Within DFT-PBE, ZrSi3O8 in C2/m is found to have a unit cell volume of 220.5 Å³, a number of atoms in the cell of 24 and a volume per atom of 9.185 Å³.